{"compound": "Gd2Si2O7", "space_group": "P21/c", "system": "interstitial Mg", "method": "DFT-r2SCAN", "remark": "may include the filling of a band", "binding energy for single-Mg insertion [eV]": -3.29, "insertion voltage V_ins (one Mg atom added) [V]": -1.64}
{"compound": "MnFe2Sn3", "space_group": "Cmmm", "system": "interstitial Mg", "method": "DFT-r2SCAN", "binding energy for single-Mg insertion [eV]": -0.16, "insertion voltage V_ins (one Mg atom added) [V]": -0.08, "ΔV_rel(Mg_i) [Å^3]": 11.6, "total magnetic moment of the cell with one extra Mg atom relative to the pristine cell [μB]": 2.69}